[r2SCAN+rVV10] Bi1 K1 P2 S6 (#7): net moment = 0.0 μB per atom
[DFT (r2SCAN)] Au1 Ba2 Cu2 La1 O7 (#47): density = 7.54 g/cm³, energy above competing phases = 19 meV/atom, cohesive energy = 4.97 eV/atom, states at Fermi level = 0.12 per eV per atom
[r2SCAN+rVV10] Bi1 Br6 Cs2 K1 (#14) (remark: without LO-TO splitting): top optical phonon = 163 cm⁻¹
[DFT (PBEsol)] w-BN (#186): hole mass (harmonic mean over directions) = 0.692 m_e, shear modulus (Hill average) = 389.4 GPa, Young's modulus (Hill average) = 875.0 GPa, elastic constant C11 = 952.5 GPa, elastic constant C12 = 140.8 GPa, elastic constant C13 = 62.37 GPa [experiment: BN (cubic, F-43m): shear modulus 405 GPa (polycrystal, 298 K); BN (α, P63/mmc): Young's modulus 33.73 GPa (ceramic, 298 K, hot-pressed, perpendicular to pressing direction)]
[DFT (PBEsol)] Al1 As2 Ga5 P4 (#8) (remark: doubtful): mean electronic relative permittivity = 10.97, long-wavelength refractive index (mean over directions) = 3.313
[linear response in PBEsol] Ag1 Hg1 Pd2 (#139): electron-phonon coupling λ = 0.09
[DFT (r2SCAN)] zinc-blende HgSe (F-43m), +2.4% biaxial strain in the (001) plane, other dimensions held: lowest optical phonon at the zone centre (negative if imaginary) = 98.96 cm⁻¹
[DFT (r2SCAN)] F6 In1 Lu1 Ne2 (#225): density = 4.95 g/cm³, cohesive energy = 4.06 eV/atom
[DFT (PBEsol)] S1 Se4 Te3 Zr4, freestanding sheet: work function = 5.1 eV
[a learned potential, harmonic, on a structure that the potential relaxed and DFT didn't] Br3 Cs1 Pb1 (#62): lowest optical phonon at Γ (negative if imaginary) by a learned potential = 19 cm⁻¹, highest phonon at Γ without the LO shift by a learned potential = 158 cm⁻¹, lowest phonon among the waves that double the cell (negative if imaginary) by a learned potential = 12 cm⁻¹, most imaginary phonon (negative, or 0 if there is none) by a learned potential = 0 cm⁻¹, top of the phonon spectrum by a learned potential = 159 cm⁻¹, mean phonon frequency by a learned potential = 71 cm⁻¹
[DFT (r2SCAN)] Ge2 La1 Os2 (#139): density = 11.69 g/cm³, energy above competing phases = 17 meV/atom, cohesive energy = 6.05 eV/atom, states at Fermi level = 0.48 per eV per atom
[r2SCAN+rVV10] B2SeS (P63mc): net moment = 0.0 μB per atom
[DFT (r2SCAN)] NiAs-type NiSe: density of states within about 0.2 eV of the Fermi level = 0.607 states/eV per atom, mean Fermi velocity = 4.261 10⁵ m/s
[DFT (r2SCAN)] ordered Mg0.5Cd0.5O (#166): hole mass in the heaviest direction = 2.103 mₑ, holes' distance to the next band at their edge = 1.23 eV
[DFT (r2SCAN)] C1 Ge2 (#138): energy of formation = 0.4 eV per atom
[DFT (r2SCAN)] Ge1 K2 O4 Zn1 (#82): energy of formation = -1.9 eV per atom
[DFT (LDA)] C1 O4 Sr2 (#38): density = 4.21 g/cm³
[r2SCAN+rVV10] ScBiPo3 (C2/m): net moment = 0.0 μB per atom
[r2SCAN+D3(BJ)] B4 N3 P1 (#166), under +1.5% shear between [1-100] and [11-20]: theoretical band gap = 2.9 eV
[DFT (r2SCAN)] Ag3In (P63/mmc): density = 9.92 g/cm³, energy above competing phases = -2 meV/atom, cohesive energy = 2.81 eV/atom, states at Fermi level = 0.31 per eV per atom
[hybrid DFT (HSE06)] BaMg2Sb2 (P-3m1): theoretical least direct gap = 2.15 eV
[HSE06+D3] H2 N1 S1 Sb1 (#71): energy of formation = -0.2 eV per atom
[DFT (r2SCAN)] Hf3 Mn2 (#139): shear modulus = 49 GPa, Young's modulus = 122 GPa
[r2SCAN+rVV10] TlLaSe3 (Pmmn): volume = 30 Å³ per atom